Computed values

HSE06+D3 gives C3H12AlN (space group R3m) (remark: doubtful: two programs disagree under rVV10) a volume of the conventional unit cell (hexagonal axes, Z = 3) of 477.3 Å³.
r2SCAN+rVV10 predicts that Ca2DyRuO6 (space group C2/m) has a unit-cell volume (Z = 2) of 256.2 Å³.
GGA-PBEsol predicts that HfZrNi<sub>2</sub>Ge<sub>4</sub> (space group P4mm, #99) has a conventional cell volume of 125.0 Å³ and a number of formula units Z of 1.
DFT-LDA gives β-trigermanium tetranitride (space group P6<sub>3</sub>/m, #176) a unit cell volume of 172.6 Å³ and a number of atoms in the cell of 14.
GGA-PBEsol predicts that Co<sub>3</sub>Ru<sub>7</sub> (space group C2/m, #12) has a volume of the unit cell of 247.9 Å³, a number of atoms in the cell of 20 and a volume per atom of 12.40 Å³.
r2SCAN+U predicts that cubic rubidium hexafluorotitanate(IV) has a volume of the unit cell (36 atoms) of 632.2 Å³ and a volume per atom of 17.56 Å³.
r2SCAN meta-GGA gives SrMgAuSi<sub>2</sub> (space group I-4m2, #119) a unit-cell volume (Z = 2) of 204.7 Å³ and a volume per atom of 20.47 Å³.
HSE06 hybrid DFT predicts that HfPd2P2 (space group P-3m1) has a volume of the conventional unit cell of 81.83 Å³ and a number of atoms in the cell of 5.
r2SCAN meta-GGA predicts that CaCu<sub>5</sub>Ga<sub>2</sub> (space group Immm, #71) has a volume of the unit cell (Z = 2) of 246.4 Å³.
GGA-PBEsol predicts that ZrVC<sub>2</sub> (space group P4/mmm, #123) has a cell volume V of 43.30 Å³ and a number of atoms in the cell of 4.
vdW-DF2 gives Cs2AuI (space group R-3m) a volume of the unit cell (hexagonal axes) of 679.7 Å³ and a number of formula units Z of 3.
r2SCAN meta-GGA predicts that La<sub>2</sub>Pd<sub>4</sub>PtGe<sub>3</sub> (space group P-4m2, #115) has a unit-cell volume of 195.6 Å³, a number of formula units Z of 1 and a volume per atom of 19.56 Å³.
GGA-PBEsol predicts that Hf (space group Fm-3m) has a volume of the conventional unit cell (4 atoms) of 85.92 Å³.
r2SCAN meta-GGA predicts that CrPd<sub>2</sub> (space group Fmmm, #69) has a cell volume (12 atoms) of 174.5 Å³.
EAM (force field) gives L10 PtFe (space group P4/mmm, #123) (remark: not the ground state) a volume of the unit cell (2 atoms) of 25.69 Å³ and a volume per atom of 12.84 Å³.
r2SCAN+rVV10 gives CuNb<sub>2</sub>Te<sub>4</sub> (space group P2<sub>1</sub>/m, #11) a cell volume of 346.9 Å³ and a number of atoms in the cell of 14.